Computed values

| Compound | Space group | Theory | Result |
|---|---|---|---|
| CaS3O10 | P21/c | DFT (r2SCAN) | volume of the unit cell (56 atoms) 770.6 Å³ |
| CdHg₂Zn₂Se₅ (cadmium mercury zinc selenide) | Imm2 | hybrid DFT (HSE06) | volume of the unit cell 534.5 Å³; number of atoms in the cell 20; volume per atom 26.73 Å³ |
| CsSc₂Cl₇ (cesium scandium chloride) | P2₁/m | r²SCAN+rVV10 | cell volume V 552.6 Å³; number of formula units Z 2; volume per atom 27.63 Å³ |
| MgZn₄Se₅ (magnesium zinc selenide) | I-4m2 | DFT (PBEsol) | conventional cell volume 461.5 Å³; number of atoms in the cell 20; volume per atom 23.07 Å³ |
| SnSi₃ (tin silicide) | R3m | MACE-MPA-0 (machine-learned potential) | unit cell volume (hexagonal axes) 575.6 Å³; number of formula units Z 6 |
| 2H-ScCuO2 | P63/mmc | r²SCAN+D3(BJ)-ATM | cell volume V 100.9 Å³; number of atoms in the cell 8 |
| PtNiSi₂ (platinum nickel silicide) | P4mm | DFT (r2SCAN) | cell volume (Z = 1) 52.20 Å³ |
| TaMoIr2 | Cmmm | PET-OMAD-S (machine-learned potential) | unit cell volume 120.3 Å³; number of formula units Z 2; volume per atom 15.04 Å³ |
| Rb₂SrNp₂O₇ (rubidium strontium neptunium oxide) | I4/mmm | r²SCAN+U | cell volume V 425.0 Å³; number of formula units Z 2 |
| C₂₈H₄₀N₄O₄ | P-1 | r²SCAN+rVV10 | unit cell volume (Z = 1) 640.7 Å³ |
| RbHoO₂ (rubidium holmium oxide) | R-3m | DFT (PBE) | unit cell volume (hexagonal axes, 12 atoms) 207.2 Å³ |
| PbGeO4 | P21/c | HISS+SOC | unit cell volume 121.8 Å³; number of formula units Z 2; volume per atom 10.15 Å³ |